When a randomly substituted solid solution of Ti0.625Hf0.375O2 (No. 61) is calculated with r2SCAN, the mixing energy is 19.8 meV/atom, the interaction parameter is 0.253 eV per shared site, the density is 6.16 g/cm³ and the volume above Vegard's law is 0.2 %.
When a randomly substituted solid solution of Ti5Se3Te (No. 87) is calculated with r2SCAN, the mixing energy is 16.3 meV/atom, the interaction parameter is 0.196 eV per shared site, the net spin moment is 0.00 μB/atom, the density is 5.71 g/cm³ and the volume above Vegard's law is -0.3 %.
We ran r2SCAN on a randomly substituted solid solution of (Si0.75Ge0.25)2ON2 (No. 36) and found that its mixing energy is 6.7 meV/atom, its interaction parameter is 0.090 eV per shared site, its density is 3.30 g/cm³ and its volume above Vegard's law is -0.2 %.
When a randomly substituted solid solution of ScRuMn (No. 194) is calculated with r2SCAN, the mixing energy is -72.5 meV/atom, the interaction parameter is -0.435 eV per shared site, the density is 6.85 g/cm³ and the volume above Vegard's law is -1.2 %.